Within DFT-r2SCAN, tetragonal ScCoSn₄ (I4/mcm) is found to have a calculated band gap including spin-orbit coupling of 0.00 eV. Cs2Mo3O9(SeO3) (P63) (at 600 K) was studied in DFT-r2SCAN, where its median mean free path of heat-carrying phonons equals 1.9 nm, its median heat-carrier speed equals 1.7 km s⁻¹ and its median relaxation time τ of the heat carriers equals 1.7 ps. Fr2ZrTe3O12 (R-3m) was studied in DFT-r2SCAN, where its m_h* (ab plane) equals 6.0 m₀ and its hole effective mass along the c axis equals 1.4 m₀. Within DFT-r2SCAN, orthorhombic ThNi₂P₂ (Pnma) is found to have a 6d orbital population per Th atom (occupied states) of 2.8, a 5f orbital population per Th atom (occupied states) of 0.7, an E_F-referenced center of mass of the occupied Th 5f partial DOS of -2.20 eV, a 3d orbital population per Ni atom (occupied states) of 8.8, an E_F-referenced center of mass of the occupied Ni 3d partial DOS of -2.48 eV and a 3p orbital population per P atom (occupied states) of 3.7. Within r2SCAN+U, orthorhombic Ba₂YCr₃O₇ (Pmmm) is found to have an electron effective mass along a of 0.60 m₀, a m_e* along b of 2.7 m₀ and a conduction-band effective mass along c of 39 m₀. tetragonal La₂MgCoZn (P4/mmm) was studied in DFT-r2SCAN, where its 3d orbital population per Zn atom (occupied states) equals 10 and its E_F-referenced center of mass of the occupied Zn 3d partial DOS equals -6.95 eV. Within r2SCAN with HSE06 band edges, an oxygen interstitial in orthorhombic Ag₂Zr(SeO₃)₂F₂ (Cmce) (equilibrated with the crystal's decomposition phases) (remark: further charges may be stable) is found to have a formation energy ΔE_f with the Fermi level at the center of the bandgap of 1.60 eV. tetragonal Mn₃CoNi₂ (P4/mmm) was studied in DFT-r2SCAN, where its ΔE_f equals -0.27 eV atom⁻¹. CdZnSi2P4 (I-4) (temperature: 300, mass of: Zn, mass: 9.0) was studied in Boltzmann equation in PET-MAD, on a structure that the potential relaxed and DFT didn't, with Zn's mass set to 9, where its off-diagonal share of the phonon thermal conductivity at 300 K (BTE, machine-learned force field, mass of one atomic species changed) equals 0.57 %, its MLP-BTE ratio of four-phonon to total scattering for heat-conducting modes at T = 300 K, with the mass of one atomic species altered equals 7.4 %, its mean free path above which phonons carry half of the heat at 300 K (Boltzmann transport equation, machine-learned potential, altered mass for one element) equals 206.9 nm, its κ_lat(300 K) along the a axis from the BTE with MLIP force constants and mass substitution on one element equals 16.54 W/(m K), its κ_ph,b (300 K, BTE with an ML potential, modified mass for one atomic species) equals 16.54 W/(m K) and its c-axis lattice thermal conductivity κ_l at T = 300 K from Boltzmann transport with a machine-learning force field (MLFF) and a modified mass for one atomic species equals 15.22 W/(m K). cubic RbCaF₃(100) grown on cubic Si(100), coincidence cell 2 was studied in r2SCAN+rVV10, where its W_sep equals 0.641 J m⁻², its closest atomic contact across the interface equals 1.76 Å and its interfacial dipole shift equals -2.28 eV. trigonal LaYAg₂Sn₂ (P3m1) was studied in DFT-r2SCAN, where its Drude plasma frequency equals 1.49 eV, its root-mean-square Fermi velocity equals 4.17 ×10⁵ m/s, its ρ·λ equals 107 ×10⁻¹⁶ Ω m², its minimum plasma frequency equals 0.98 eV, its Drude plasma energy (maximum over directions) equals 1.68 eV and its ρ × λ (best axis) equals 87.2 ×10⁻¹⁶ Ω m². Sr2PuCl8 (C2/m) was studied in r2SCAN+rVV10 shifted to the HSE06 gap, where its static refractive index n(0) equals 1.79, its ε_∞ equals 3.21, its n at 589 nm equals 1.85, its zero-frequency electronic birefringence Δn(0) equals 0.105, its birefringence Δn at 589 nm equals 0.138 and its direct optical absorption onset E_onset at 1 μm⁻¹ equals 2.87 eV.